Calculated properties

IrTeI (#131); r²SCAN+rVV10; unit cell volume: 343.9 Å³; number of formula units Z: 4; volume per atom: 28.66 Å³
Lu2NiGe6 (C2/m); r²SCAN; unit cell volume: 656.3 Å³; number of atoms in the cell: 36; volume per atom: 18.23 Å³
Zr<sub>2</sub>PtGa<sub>2</sub> (#127); MACE-MPA-0 (machine-learned potential); volume of the unit cell: 180.4 Å³; number of formula units Z: 2; volume per atom: 18.04 Å³
Bi<sub>3</sub>CuW<sub>3</sub>TeO<sub>16</sub> (#1); r²SCAN; volume of the unit cell (48 atoms): 663.8 Å³; volume per atom: 13.83 Å³
goethite (HFeO<sub>2</sub>); MACE-MPA-0 (machine-learned potential); unit cell volume (16 atoms): 146.2 Å³
Zn4STe3 (C2/m); PBEsol; volume of the conventional unit cell (16 atoms): 336.9 Å³
MgCrMn2B4 (Pmmm); rVV10; conventional cell volume (Z = 1): 73.06 Å³
Ba<sub>6</sub>InAu (#139); HSE06; conventional cell volume (16 atoms): 821.9 Å³
V<sub>3</sub>PtN (#47); r²SCAN; cell volume V (5 atoms): 59.60 Å³; volume per atom: 11.92 Å³
In<sub>4</sub>As<sub>3</sub>PS<sub>4</sub> (#8); PET-OMAD-S (machine-learned potential); cell volume (24 atoms): 505.6 Å³
MgHgSn<sub>2</sub>As<sub>4</sub> (#82); PET-OMat-S (machine-learned potential); cell volume V: 467.4 Å³; number of formula units Z: 2; volume per atom: 29.21 Å³
SnGeSb4Te8 (C2/m); rev-vdW-DF2; unit cell volume (28 atoms): 891.3 Å³